| crystal | space group | system | method | remark | result | experimental value |
|---|---|---|---|---|---|---|
| La5Co2In | Immm | - | r2SCAN | - | L* 81; CIELAB red-green coordinate a* 0.00; b* 1; chroma in the CIE L*a*b* colour space 1 | - |
| In3 Ru2 Sc3 | P6̄2m, No. 189 | - | r2SCAN | - | bulk modulus 100 GPa | - |
| BaAlSb2O8 | P-3m1 | - | r2SCAN | - | lowest zone-center optical phonon frequency (negative if imaginary) -77.01 cm-1 | - |
| Zr4Ir4Si3Ge | Pm | -4.5% uniaxial strain along [100], other dimensions held | HISS | doubtful: the cells may be in different spin or electronic states, so their differences needn't come from the stated change | DOS near EF (about ±0.4 eV) 0.402 states/eV per atom; strain energy per atom 42.18 meV/atom; applied uniaxial stress (σ > 0 for tension) -18.88 GPa | - |
| Mn1 O8 Si2 Sr3 | P3̄m1, No. 164 | (112̄0) surface, outermost layer 2 O, subsurface Sr₃MnSi₂O₄, from the bulk band edges | HSE06 | - | surface ionization energy 6.02 eV | - |
| Co1 Sn15 Te16 | P1, No. 1 | (011̄) surface | r2SCAN+rVV10 | - | surface energy γ 0.42 J m⁻² | - |
| ZnS | P3m1 | neutral Zn vacancy, site 1a at 0 0 0.25, Zn-rich | r2SCAN | - | unrelaxed defect formation energy 4.78 eV | - |
| P2 Se6 Sn2 | Pc, No. 7 | - | r2SCAN+rVV10 and r2SCAN | - | Fröhlich polaron constant α of conduction electrons 1.80; polaron binding energy E_pol (electron) 28 meV; electron-polaron mass m_pol 0.87 m_0; hole polaron coupling constant (Froehlich alpha) 2.06; hole polaron binding energy 32 meV; polaron mass for holes 1.2 m_0 | - |
| Ho2Be2SiO7 | P-421m | at 300 K | r2SCAN | - | median mean free path of heat-carrying phonons 100 nm; median phonon group velocity (heat-carrying modes) 3.6 km s⁻¹; median heat-carrier lifetime 23 ps | - |
| hexagonal NbN(101̄0)/WSi₂(001) | - | - | r2SCAN+rVV10 | - | work of separation 2.21 J m⁻²; shortest interatomic distance across the interface 1.85 angstrom; contact potential difference 1.02 eV | - |
| Mg3 O4 Zn1 | P3m1, No. 156 | -0.75% biaxial strain in the (0001) plane | LDA | - | strain energy per atom 0.985 meV/atom; average in-plane normal stress (+ tensile, − compressive) -1.828 GPa | - |
| Cs3 S3 Sn1 | C2/c, No. 15 | - | r2SCAN+rVV10 | - | average net Bader charge per Cs atom 0.80 e; average net Bader charge per Sn atom 1.13 e; average net Bader charge per S atom -1.18 e | - |
| Ba5InAl5 | P-6m2 | - | r2SCAN | - | magnetic moment on the indium atom 0.24 Bohr magnetons | - |
| CeOCl | P4/nmm | at 300 K | r2SCAN+U | - | median group speed of heat-carrying modes in the direction of best heat conduction 2.1 km s⁻¹; median lifetime of the phonons responsible for heat conduction along the easiest heat-flow direction 4.9 ps | - |
| Y8NSe3S4 | R-3m | - | r2SCAN | - | electronic density of states at the Fermi level N(EF) 0.35 per eV per atom | - |
| Al6 Ge2 Mn1 | P6̄2m, No. 189 | - | PBEsol | - | DOS near EF (about ±0.2 eV) 0.386 states/eV per atom | - |
| Ba1 C1 O3 | Pmmn, No. 59 | lithium interstitial | r2SCAN with HSE06 band edges | further charges may be stable | (+/0) thermodynamic transition level above the valence band edge 4.74 eV; (+/0) thermodynamic transition level below the conduction band edge 1.73 eV | - |
| C3 Mg2 | C2/m, No. 12 | (010) surface, outermost layer C3 Mg2, subsurface C3 Mg2 | r2SCAN | - | outward shift δz of outer Mg atoms with respect to mid-slab -0.06 angstrom; outward shift δz of outer C atoms with respect to mid-slab 0.05 angstrom | - |
| C₆H₁₆Cl₄N₂O₄Pd | P1̄, No. 2 | - | r2SCAN+rVV10 | - | C 2p electron count per atom (filled states) 2.5; normalized first moment of the occupied C 2p projected density of states about the VBM -5.52 eV; O 2p electron count per atom (filled states) 4.6; normalized first moment of the occupied O 2p projected density of states about the VBM -4.62 eV; Cl 3p electron count per atom (filled states) 5.5; normalized first moment of the occupied Cl 3p projected density of states about the VBM -2.07 eV | - |
| Al4 Co5 Ni1 Ti2 | I4/mmm, No. 139 | - | PET-OMat-S (machine-learned potential) | - | volume 12.3 Å^3/atom | - |
| Ca1 P4 Sr2 | Fdd2, No. 43 | - | GW (G0W0 from r2SCAN) | - | calculated bandgap energy 1.73 eV | - |
| Co3 Ga2 Mn3 | R3m, No. 160 | double counting: fixed, bands: r2scan, kelvin: 600 | r2SCAN+DMFT at 600 K with a fixed double counting, paramagnetic | - | gap in the paramagnetic DMFT spectral function 0.0 eV; maximum persistent local moment μ_loc (one Cartesian component, paramagnetic DMFT) 3.24 Bohr magnetons; largest unscreened (instantaneous) local moment along one axis within DMFT 3.48 Bohr magnetons | - |
| MoO₃-II | - | fluorine-on-oxygen substitution, site 2e at 0.6 0.25 0.18 | DD-RSH-CAM | - | zero-phonon line (ZPL) for hole capture at q = 0 2.85 eV; relaxation energy E_rel (hole capture, initial charge 0) 0.76 eV; average phonon energy ⟨ħω⟩ for hole trapping at a defect of charge 0 93 meV; Huang–Rhys factor (lower bound) for hole capture in the 0 charge state 8.2; classical hole capture barrier from the configuration coordinate diagram (initial charge 0) 1.43 eV; vertical emission energy for radiative hole capture by the 0 state 2.09 eV | - |
| ZnSeO4·H2O | C2/c | - | r2SCAN | - | isochoric specific heat capacity (298 K) 0.619 J g⁻¹ K⁻¹ | - |
| Mg3Pd4Zn4 | I4/mmm | - | r2SCAN | - | bare Drude plasma energy 6.63 eV; smallest eigenvalue of the unscreened plasma frequency tensor 5.98 eV; first (lowest) plasmon energy 12.86 eV; plasmonic quality factor −ε1/ε2 at 633 nm 2.0; solar absorptance αs (opaque) 24 %; daylight transmittance of a 10 nm film 45 % | - |
| orthorhombic Cu₈SiS₆ | - | - | r2SCAN | - | distance to the convex hull 48 meV/atom; cohesive energy 3.90 eV atom⁻¹; volumetric mass density 5.24 g cm⁻³ | density = 5.2 g/cm³ (theoretical density from X-ray cell) |
| U2S3I2 | C2/m | - | r2SCAN+rVV10 | - | hole effective density of states (Nv) at 300 K 5.7e+19 cm^-3; spacing between the uppermost valence band and the next one of like spin 0.01 eV; E_VBM − E_VBM(opposite spin) 0.32 eV | - |
| Al12 Mg16 Mn1 | Cm, No. 8 | - | r2SCAN | - | C46 0.5 GPa | - |
| ZnSc2O4 | Fd-3m | at 600 K | r2SCAN | - | 50% quantile of the κL-weighted phonon frequency distribution for a 100 nm grain size 96 cm-1; 90% quantile of the κL-weighted phonon frequency distribution for a 100 nm grain size 245 cm-1 | - |
| F8 Hg1 Ni2 Zn1 | Cmmm, No. 65 | - | r2SCAN+U | - | volume 12.5 Å^3/atom | - |
| In1 Si23 | Pm3̄n, No. 223 | at 300 K | r2SCAN | - | 100 × F_cubic/F_harmonic at classical thermal displacements 16; percentage contribution of four-phonon processes to the scattering of heat-carrying phonons 10; 100 × κC/(κP + κC) 5 | - |
| Zr6Cr3NiIr2 | Cmmm | - | r2SCAN | - | enthalpy of formation -0.31 eV atom⁻¹ | - |